TaVCuPtPd12 (space group Immm) / r2SCAN / average distance between Ta and its 12 nearest neighbours 2.740 angstrom